Formula  Space group  Method  CBM effective mass [mₑ]
TlCd3(CO3)4  R32  r²SCAN  7.50